Calculated properties

r2SCAN gives In (space group R-3m) (remark: metallic, and in good metals electrons carry most of the heat) a ratio of bulk modulus to shear modulus of 3.16, a longitudinal wave velocity of 2.85 km s⁻¹, a shear-wave speed cs of 1.35 km s⁻¹, an average acoustic velocity of 1.51 km s⁻¹, a Debye temperature θD of 150 K and a κph,min of 0.34 W/m·K. Experiment gives In (I4/mmm) a longitudinal speed of sound of 2.56 km/s (polycrystal, 293 K), a transverse speed of sound of 0.91 km/s and a Debye temperature of 109 K (0 K, calorimetric).